Calculated properties

formula; space group; functional; result
ScYAsSb; R3m, No. 160; DFT-PBEsol; volume of the conventional unit cell (hexagonal axes, Z = 3) 288.1 Å³
ZnV2N4; Fd-3m; DFT-r2SCAN; "volume of the conventional unit cell 559.5 Å³; number of formula units Z 8; volume per atom 9.990 Å³"
TaMoN₂; Pmn2₁, No. 31; rMS-RPBEl; volume of the conventional unit cell (8 atoms) 99.55 Å³
LaIrGa₃; I4mm, No. 107; DFT-r2SCAN; "volume of the conventional unit cell 198.9 Å³; number of formula units Z 2"
Ti₂MoAl; Fm3̄m, No. 225; EAM (force field); volume of the conventional unit cell (16 atoms) 280.1 Å³
CsKCo2Br8; P-1; r2SCAN+U+rVV10; "volume of the conventional unit cell 411.2 Å³; number of formula units Z 1; volume per atom 34.27 Å³"
In₃Ge; Fm3̄m, No. 225; RPBE; "volume of the conventional unit cell 424.6 Å³; number of formula units Z 4"
silicon dioxide; Cc, No. 9; SevenNet-l3i5 (machine-learned potential); volume of the conventional unit cell (Z = 8) 379.8 Å³
Rb₃MnH₆; Fm3̄m, No. 225; DFT-r2SCAN; "volume of the conventional unit cell (Z = 4) 657.6 Å³; volume per atom 16.44 Å³"
Mg₄Bi₂AsPO₁₂; Amm2, No. 38; SOGGA; volume of the conventional unit cell (40 atoms) 505.5 Å³
LuNiP; P6̄m2, No. 187; DFT-r2SCAN; volume of the conventional unit cell (3 atoms) 47.85 Å³
CuAgBi; P1, No. 1; r2SCAN+rVV10; volume of the conventional unit cell (Z = 26) 1657 Å³
Ni₂Te; Pnma, No. 62; DFT-r2SCAN; volume of the conventional unit cell (Z = 4) 181.3 Å³
BaZn₂; Imma, No. 74; PET-MAD-S 1.6 (machine-learned potential); "volume of the conventional unit cell 306.6 Å³; number of formula units Z 4"
Mg₂Zr₂Al; I4/mmm, No. 139; DFT-PBEsol; "volume of the conventional unit cell 206.4 Å³; number of formula units Z 2"
Zn₅Sb; R32, No. 155; DFT-PBEsol; volume of the conventional unit cell (hexagonal axes, Z = 3) 333.7 Å³